First-principles data

r2SCAN meta-GGA gives monoclinic La4NiIr (C2/m, #12) a C46 of 5.2 GPa.